Simulation summary

| formula | space group | theory | r²SCAN energy gap with spin-orbit interaction [eV] |
|---|---|---|---|
| PdRb2I2Br4 | I4/mmm, No. 139 | r2SCAN + spin-orbit coupling | 0.29 |
| Cs5OBrCl2 | Immm | r2SCAN + spin-orbit coupling | 1.20 |
| AlMgRbSb2 | C2/m, No. 12 | r2SCAN + spin-orbit coupling | 0.99 |
| SnMgLi2Cl6 | R3, No. 146 | r2SCAN + spin-orbit coupling | 3.85 |
| ZnSO4·H2O | C2/c | r2SCAN + spin-orbit coupling | 5.24 |
| PbCaRb2Cl6 | P2_1/c, No. 14 | r2SCAN + spin-orbit coupling | 3.96 |
| Ag2BaF8 | I422, No. 97 | r2SCAN + spin-orbit coupling | 2.10 |
| TlAcI4 | C2/m | r2SCAN + spin-orbit coupling | 2.59 |
| MgGaAlSe4 | I-4 | r2SCAN + spin-orbit coupling | 2.86 |
| Na2BeCl4 | Pnma | r2SCAN + spin-orbit coupling | 6.34 |
| Sn2MgNa2Se6 | C2/m, No. 12 | r2SCAN + spin-orbit coupling | 1.22 |
| FrY(SeO4)2 | P-3 | r2SCAN + spin-orbit coupling | 4.92 |
| CuInTiS3 | P21/m | r2SCAN + spin-orbit coupling | 0.14 |
| CsBr2F7 | P2_1/c, No. 14 | r2SCAN + spin-orbit coupling | 3.23 |
| Zr6SrO2F22 | P6_3mc, No. 186 | r2SCAN + spin-orbit coupling | 5.49 |
| TaRb3S4 | Pnma, No. 62 | r2SCAN + spin-orbit coupling | 3.18 |